DFT results

Calculations on Fe₂SrAs₂ (I4/mmm) with BEEF-vdW yield a unit cell volume of 196.9 Å³ and a number of formula units Z of 2.
Calculations on Hf₂O₃ (C2/m) with SevenNet-0 (machine-learned potential) yield a unit cell volume of 252.3 Å³, a number of formula units Z of 4 and a volume per atom of 12.62 Å³.
Calculations on rammelsbergite (NiAs₂) (Pnnm) with PBE yield a unit cell volume of 101.1 Å³, a number of atoms in the cell of 6 and a volume per atom of 16.85 Å³.
Calculations on CoP₃O₉ (P1̄) with r2SCAN+U yield a unit cell volume (Z = 2) of 314.3 Å³.
Calculations on Cs₃Sb (P6₃/mmc) with HSE06+D3 yield a unit cell volume (Z = 2) of 363.9 Å³.
With r²SCAN, we obtain for Ga₃N₂As (P3m1) a unit cell volume (Z = 2) of 176.0 Å³.
Calculations on D03 Co₃Fe with r²SCAN yield a unit cell volume (Z = 4) of 178.9 Å³ and a volume per atom of 11.18 Å³.
Calculations on Ba4Sr4Y4Al3SiO17N2F (Cm) with r²SCAN yield a unit cell volume of 2029 Å³ and a number of atoms in the cell of 144.
Calculations on CuTaTc2S4 (P-1) with r²SCAN yield a unit cell volume (Z = 2) of 273.9 Å³ and a volume per atom of 17.12 Å³.
Calculations on WV₂Mn₃O₉ (P6₃cm) with r²SCAN yield a unit cell volume (Z = 2) of 324.6 Å³.
Calculations on Tl₂CsOCl (P4/mbm) with MACE-MPA-0 (machine-learned potential) yield a unit cell volume (10 atoms) of 318.4 Å³.
With PBEsol, we obtain for Pt₄V₃Ta (I4/mmm) a unit cell volume (16 atoms) of 229.4 Å³ and a volume per atom of 14.34 Å³.
With rev-vdW-DF2, we obtain for h-BN (P6₃/mmc) a unit cell volume (Z = 2) of 35.72 Å³ and a volume per atom of 8.931 Å³.
With PBE, we obtain for Ni₂Nd₆Si₃ (Pm) a unit cell volume of 539.0 Å³, a number of atoms in the cell of 22 and a volume per atom of 24.50 Å³.
With r2SCAN+rVV10, we obtain for C₁₀H₁₄INO₃ (P1̄) a unit cell volume of 552.7 Å³, a number of formula units Z of 2 and a volume per atom of 9.530 Å³.
Calculations on Hf₂Pa₂Ba₂SbN₆ (I4/mmm) with r2SCAN+rVV10 yield a unit cell volume (26 atoms) of 474.5 Å³ and a volume per atom of 18.25 Å³.
Calculations on TiGeO4 (P63mc) with LDA yield a unit cell volume (12 atoms) of 268.8 Å³ and a volume per atom of 22.40 Å³.
Calculations on AlCa₃NSb₂ (Immm) with PBEsol yield a unit cell volume of 314.3 Å³, a number of atoms in the cell of 14 and a volume per atom of 22.45 Å³.
Calculations on α-SnO (P4/nmm) with LDA yield a unit cell volume of 67.68 Å³, a number of formula units Z of 2 and a volume per atom of 16.92 Å³.
Calculations on Cu₃Hf (P6₃/mmc) with PET-OMat-S (machine-learned potential) yield a unit cell volume of 233.0 Å³ and a number of formula units Z of 4.
With PBEsol, we obtain for MoW2H3 (Cmcm) a unit cell volume of 207.9 Å³ and a number of formula units Z of 4.
Calculations on MgZnSeTe (Cc) with LDA yield a unit cell volume of 419.6 Å³ and a number of atoms in the cell of 16.
Calculations on SrPbAsI (Pmm2) with PET-OMAD-S (machine-learned potential) yield a unit cell volume (4 atoms) of 181.1 Å³.
With LDA, we obtain for Ga₂SrGe₂ (P3̄m1) a unit cell volume of 110.5 Å³ and a number of formula units Z of 1.
Calculations on BaLaCuS3 (Pnma) with r²SCAN yield a unit cell volume of 589.9 Å³ and a number of atoms in the cell of 24.
With r²SCAN, we obtain for Ni₅V (Cmmm) a unit cell volume (Z = 2) of 128.4 Å³.
With PBE, we obtain for rutile VO₂ (P4₂/mnm) a unit cell volume of 59.78 Å³, a number of formula units Z of 2 and a volume per atom of 9.964 Å³.
With r²SCAN, we obtain for Cu₄Gd₄Cs₂S₉ (C2/m) a unit cell volume of 875.9 Å³, a number of formula units Z of 2 and a volume per atom of 23.05 Å³.
Calculations on HfNb5C3N3 (Cm) with PBEsol yield a unit cell volume (Z = 2) of 263.2 Å³.
Calculations on AsSb₃Se₂Te₄ (R3m) with PBE+D3(BJ) yield a unit cell volume (hexagonal axes) of 853.8 Å³ and a number of atoms in the cell of 30.
With PET-OMat-S (machine-learned potential), we obtain for FeMn₃Ti₄ (P4/mmm) a unit cell volume (8 atoms) of 105.7 Å³.
With MACE-MPA-0 (machine-learned potential), we obtain for PtCoAl (P-62m) a unit cell volume (9 atoms) of 122.3 Å³.